LDA run on Sc2O (101) surface (I4_1/amd), 11.9 Å film finished: calculated band gap = 0.00 eV